a-O0.75W0.25, Sb(W) / HSE06 (remark: this method failed its lab check; a learned potential made the glass) / standard deviation over sites of the transition level above valence band (0/-1) 0.72 eV / standard deviation over sites of the transition level above valence band (-1/-2) 0.29 eV / standard deviation over sites of the transition level above valence band (-2/-3) 0.77 eV / standard deviation over sites of the transition level above valence band (-1/-3) 0.48 eV
a-O0.6667Hf0.1667Si0.1667, Hf(Si) / HSE06 (remark: this method failed its lab check; a learned potential made the glass; the carrier often lies away from the defect) / standard deviation over sites of the transition level above valence band (0/-1) 0.22 eV